Calculated properties

Lu6TaO12 (R-3) | GGA-PBEsol | unit-cell volume (hexagonal axes, 57 atoms) 717.4 Å³ | volume per atom 12.59 Å³
Al<sub>3</sub>PAs<sub>2</sub> (Imm2) | GGA-PBEsol | unit-cell volume 264.1 Å³ | number of atoms in the cell 12
Cd (Fm-3m) | GGA-PBE (remark: doubtful) | unit-cell volume 90.42 Å³ | number of atoms in the cell 4 | volume per atom 22.60 Å³
InAg<sub>2</sub>Mg (Fm-3m) | vdW-DF-C09 | unit-cell volume 298.2 Å³ | number of formula units Z 4
Ti<sub>2</sub>ZrSiO<sub>8</sub> (Cmmm) | r²SCAN | unit-cell volume 246.8 Å³ | number of atoms in the cell 24
Ni<sub>17</sub>La<sub>2</sub> (R-3m) | GGA-PBEsol | unit-cell volume (hexagonal axes) 711.2 Å³ | number of atoms in the cell 57
C30H38N4O6S2 (P-1) | r2SCAN+rVV10 | unit-cell volume 720.0 Å³ | number of formula units Z 1
TaSbO<sub>5</sub> (I4mm) | GGA-PBEsol | unit-cell volume (Z = 2) 259.9 Å³ | volume per atom 18.56 Å³